Task: estimate the r²SCAN result for the (100) surface of C15 LaIr<sub>2</sub> (outermost layer La, subsurface 2 Ir).
Answer: work function 2.81 eV

Q: What does r²SCAN give for CeTh4O10 (R-3m)?
A: The energy above hull is 5 meV/atom, the cohesive energy is 7.84 eV/atom, the density is 9.44 g/cm³ and the formation energy with spin-orbit coupling is -4.094 eV/atom.

Task: estimate the HSE result for Cu<sub>5</sub>Au<sub>6</sub>In (P2/m).
Answer: calculated band gap 0.00 eV

Q: What does r2SCAN+rVV10 give for La<sub>5</sub>Sb<sub>4</sub>Te (Immm)?
A: The plasma frequency is 2.70 eV, the rms Fermi velocity is 6.15 ×10⁵ m/s, the resistivity times mean free path is 42.5 ×10⁻¹⁶ Ω m², the lowest plasma frequency is 2.52 eV, the highest plasma frequency is 2.88 eV and the resistivity times mean free path along best axis is 37.4 ×10⁻¹⁶ Ω m².